First-principles data

- SrCa2S3 [P-3m1]: DFT-LDA CBM effective mass 0.39 m_0